DFT results

Q: What does ensemble Monte Carlo (on r²SCAN's valleys corrected by HSE06) give for Bi2TiO5 (space group Cmc21) (bands: hse06, direction: fastest, kelvin: 600, field: 100, length: 50)?
A: The peak electron drift velocity at 600 K is 0.798 10⁷ cm/s, the electric field to reach 90% of the maximum electron drift velocity at 600 K is 490 kV/cm, the electron drift velocity reduction from E_peak to 2E_peak (T = 600 K) is 19 %, the electron drift velocity vd (E = 100 kV/cm, T = 600 K) is 0.21 10⁷ cm/s, the mean electron energy ⟨E⟩ (F = 100 kV/cm, T = 600 K) is 0.101 eV and the mean electron velocity over the first 50 nm of travel (E = 100 kV/cm, T = 600 K) is 0.21 10⁷ cm/s.